[DFT (r2SCAN)] ordered Mg₀.₂₅Zn₁.₇₅Ga₃ (R3̄): shortest Zn–Ga bond length = 2.58 angstrom, nearest-neighbour Zn–Zn distance = 2.61 angstrom, shortest Mg–Ga bond length = 2.75 angstrom